r2SCAN + SOC predicts that pyrochlore silver antimonate (remark: The undoped crystal's own electrons and holes change the coefficient by 10 μV/K or more up to 10¹⁸ per cm³ at 600 K and up to 10¹⁹ at 900 K, and the second set's often at heavier doping and lower temperature too. Those values, of which some even have their sign reversed, hang on the gap, and on giving electrons and holes the same relaxation time. r2SCAN usually makes a gap too narrow. HSE06 gives these bands a gap of 2.00 eV; The holes are so heavy that they may hop rather than move in bands, which the calculation assumes) has an intrinsic S at 600 K of -623 μV/K and an intrinsic S at 900 K of -410 μV/K.
HSE06 + SOC gives PdBaTe in I41md an intrinsic Seebeck coefficient along the c axis at 600 K of 844 μV/K and an intrinsic Seebeck coefficient along the c axis at 900 K of 523 μV/K.
r2SCAN + SOC gives TlErS2 in R-3m an intrinsic S at 900 K of 335 μV/K.
HSE06 + SOC gives Cu2MgGeSe4 in I-42m an intrinsic S at 600 K of -612 μV/K and an intrinsic S at 900 K of -362 μV/K.
r2SCAN + SOC gives HgAg4Ge2S7 in Cc (remark: The undoped crystal's own electrons and holes change the coefficient by 10 μV/K or more up to 10¹⁹ per cm³ at 900 K, and the second set's often at heavier doping and lower temperature too. Those values, of which some even have their sign reversed, hang on the gap, and on giving electrons and holes the same relaxation time. r2SCAN usually makes a gap too narrow. HSE06 gives these bands a gap of 1.62 eV) an intrinsic S at 600 K of -663 μV/K and an intrinsic S at 900 K of -471 μV/K.
r2SCAN + SOC gives ZnYPO in R-3m an intrinsic S at 900 K of 157 μV/K.
HSE06 + SOC gives AuCuS4 in P2/c an intrinsic S at 600 K of -21 μV/K and an intrinsic S at 900 K of 15 μV/K.
r2SCAN + SOC predicts that antimony selenoiodide (SbSeI) in Pnma (remark: The undoped crystal's own electrons and holes change the coefficient by 10 μV/K or more up to 10¹⁸ per cm³ at 900 K, and the second set's often at heavier doping and lower temperature too. Those values hang on the gap, and on giving electrons and holes the same relaxation time. r2SCAN usually makes a gap too narrow. HSE06 gives these bands a gap of 1.81 eV) has an intrinsic S at 900 K of -493 μV/K.
r2SCAN + SOC gives AlCdSbTe in R3m an undoped a-axis Seebeck coefficient at 900 K of -414 μV/K and an intrinsic Seebeck coefficient along the c axis at 900 K of -441 μV/K.
HSE06 + SOC predicts that Ga2CuAsSe2 in I-4m2 has an undoped a-axis Seebeck coefficient at 600 K of -471 μV/K, an undoped a-axis Seebeck coefficient at 900 K of -305 μV/K, an intrinsic Seebeck coefficient along the c axis at 600 K of -515 μV/K and an intrinsic Seebeck coefficient along the c axis at 900 K of -338 μV/K.
r2SCAN + SOC gives BaTaS3 in P63/mmc (remark: The undoped crystal's own electrons and holes change the coefficient by 10 μV/K or more up to 10²¹ per cm³ at 300 K, up to 10²¹ at 600 K and up to 10²¹ at 900 K, and the second set's often at heavier doping and lower temperature too. Those values, of which some even have their sign reversed, hang on the overlap, and on giving electrons and holes the same relaxation time. r2SCAN can close a real gap) an undoped a-axis Seebeck coefficient at room temperature of -36 μV/K, an undoped a-axis Seebeck coefficient at 600 K of -65 μV/K, an undoped a-axis Seebeck coefficient at 900 K of -85 μV/K, an intrinsic Seebeck coefficient along the c axis at room temperature of 8 μV/K, an intrinsic Seebeck coefficient along the c axis at 600 K of 20 μV/K and an intrinsic Seebeck coefficient along the c axis at 900 K of 26 μV/K.
r2SCAN + SOC gives ThCu2K2S4 in C2/m (remark: The undoped crystal's own electrons and holes change the coefficient by 10 μV/K or more up to 10¹⁸ per cm³ at 900 K, and the second set's often at heavier doping and lower temperature too. Those values hang on the gap, and on giving electrons and holes the same relaxation time. r2SCAN usually makes a gap too narrow. HSE06 gives these bands a gap of 1.95 eV) an undoped Seebeck coefficient along the best-conducting direction at 600 K of 207 μV/K, an undoped Seebeck coefficient along the best-conducting direction at 900 K of 122 μV/K, an undoped Seebeck coefficient along the second-best conducting direction at 600 K of -1175 μV/K, an undoped Seebeck coefficient along the second-best conducting direction at 900 K of -832 μV/K, a zero-doping Seebeck coefficient at 600 K in the third most conductive principal direction of 781 μV/K and a zero-doping Seebeck coefficient at 900 K in the third most conductive principal direction of 585 μV/K.
r2SCAN + SOC predicts that SnS in P-1 (remark: The undoped crystal's own electrons and holes change the coefficient by 10 μV/K or more up to 10¹⁸ per cm³ at 900 K, and the second set's often at heavier doping and lower temperature too. Those values hang on the gap, and on giving electrons and holes the same relaxation time. r2SCAN usually makes a gap too narrow. HSE06 gives these bands a gap of 0.99 eV) has an intrinsic S at 600 K of -168 μV/K and an intrinsic S at 900 K of -168 μV/K.
HSE06 + SOC gives RuPS in P21/c an intrinsic S at 600 K of 218 μV/K and an intrinsic S at 900 K of 157 μV/K.
r2SCAN + SOC gives CdBaGe in P63/mmc (remark: The undoped crystal's own electrons and holes change the coefficient by 10 μV/K or more up to 10²⁰ per cm³ at 300 K, up to 10²⁰ at 600 K and up to 10²⁰ at 900 K, and the second set's often at heavier doping and lower temperature too. Those values, of which some even have their sign reversed, hang on the overlap, and on giving electrons and holes the same relaxation time. r2SCAN can close a real gap. HSE06 gives these bands no gap) an intrinsic S at room temperature of -8 μV/K and an intrinsic S at 600 K of -4 μV/K.
r2SCAN + SOC gives iridium disulfide (IrS2) in Pnma (remark: The undoped crystal's own electrons and holes change the coefficient by 10 μV/K or more up to 10¹⁸ per cm³ at 600 K and up to 10²⁰ at 900 K, and the second set's often at heavier doping and lower temperature too. Those values hang on the gap, and on giving electrons and holes the same relaxation time. r2SCAN usually makes a gap too narrow. HSE06 gives these bands a gap of 1.11 eV) an intrinsic S at 600 K of 123 μV/K and an intrinsic S at 900 K of 101 μV/K.
r2SCAN + SOC predicts that InNaK2P2 in Ibam has an intrinsic S at 900 K of -780 μV/K.
HSE06 + SOC predicts that SiAs2Te4 in R-3m has an intrinsic S at 900 K of -51 μV/K.
r2SCAN + SOC predicts that Ba2Ge in Pnma (remark: The undoped crystal's own electrons and holes change the coefficient by 10 μV/K or more up to 10¹⁸ per cm³ at 300 K, up to 10¹⁹ at 600 K and up to 10²⁰ at 900 K, and the second set's often at heavier doping and lower temperature too. Those values, of which some even have their sign reversed, hang on the gap, and on giving electrons and holes the same relaxation time. r2SCAN usually makes a gap too narrow. HSE06 gives these bands a gap of 0.33 eV) has an intrinsic Seebeck coefficient along the c axis at room temperature of -94 μV/K.
HSE06 predicts that PrAuSn in P63mc has an undoped a-axis Seebeck coefficient at room temperature of -15 μV/K, an undoped a-axis Seebeck coefficient at 600 K of -11 μV/K, an undoped a-axis Seebeck coefficient at 900 K of -6 μV/K, an intrinsic Seebeck coefficient along the c axis at room temperature of -62 μV/K, an intrinsic Seebeck coefficient along the c axis at 600 K of -71 μV/K and an intrinsic Seebeck coefficient along the c axis at 900 K of -68 μV/K.
r2SCAN + SOC gives GeSeS in Pmm2 (remark: The undoped crystal's own electrons and holes change the coefficient by 10 μV/K or more up to 10¹⁸ per cm³ at 300 K, up to 10¹⁹ at 600 K and up to 10²⁰ at 900 K, and the second set's often at heavier doping and lower temperature too. Those values, of which some even have their sign reversed, hang on the gap, and on giving electrons and holes the same relaxation time. r2SCAN usually makes a gap too narrow. HSE06 gives these bands a gap of 0.92 eV) an undoped a-axis Seebeck coefficient at 600 K of 37 μV/K, an undoped a-axis Seebeck coefficient at 900 K of 52 μV/K, a Seebeck coefficient S_b of the undoped material at room temperature of -296 μV/K, a Seebeck coefficient S_b of the undoped material at 600 K of -222 μV/K and a Seebeck coefficient S_b of the undoped material at 900 K of -214 μV/K.
r2SCAN + SOC gives BeCd3Te4 in I-42m an intrinsic S at 900 K of -499 μV/K.
HSE06 + SOC gives ZnGeAsP in Cc an intrinsic S at 900 K of -232 μV/K.
r2SCAN + SOC gives SnMgAg2Te4 in I-4 (remark: The undoped crystal's own electrons and holes change the coefficient by 10 μV/K or more up to 10¹⁸ per cm³ at 600 K and up to 10¹⁹ at 900 K, and the second set's often at heavier doping and lower temperature too. Those values, of which some even have their sign reversed, hang on the gap, and on giving electrons and holes the same relaxation time. r2SCAN usually makes a gap too narrow. HSE06 gives these bands a gap of 0.89 eV) an intrinsic S at room temperature of -509 μV/K, an intrinsic S at 600 K of -216 μV/K and an intrinsic S at 900 K of -109 μV/K.